At the GGA-PBEsol level, cubic perovskite potassium tantalum oxide (-1.2% uniaxial strain parallel to [001]) shows an E_strained − E_unstrained of 2.559 meV/atom and a uniaxial stress (+ tensile, − compressive) of -5.495 GPa.
According to PET-OMat-S (machine-learned potential), Ir6Zn3ZrAl2 (Immm) (-1.5% equibiaxial strain in (100)) has an E_strained − E_unstrained of 8.094 meV/atom and an average in-plane normal stress (+ tensile, − compressive) of -6.161 GPa.